[r²SCAN+U+rVV10] monoclinic Mn(H2SO4)2(HSO4)2 (P2_1/c): principal component of the electric field gradient at the manganese site = -1.42 ×10²¹ V/m², asymmetry parameter η of the Mn EFG tensor = 0.62, Mn NQCC (absolute value) = 11.3 MHz, highest-frequency Mn NQR line = 3.19 MHz
[PET-OMat-S (machine-learned potential)] WInO4 (P-3m1): V/N = 19.4 Å³ per atom
[DFT-r2SCAN] V4AlSiC2 (P-6m2): reflectance at a wavelength of 450 nm = 48 %, reflectance at a wavelength of 550 nm = 43 %, reflectance at a wavelength of 633 nm = 47 %, reflectance at a wavelength of 650 nm = 48 %
[r²SCAN+rVV10] monoclinic C16H21BrO (P2_1): mean C Bader volume = 9.2 Å³, mean H Bader volume = 6.9 Å³, mean O Bader volume = 13.6 Å³, mean Br Bader volume = 36.2 Å³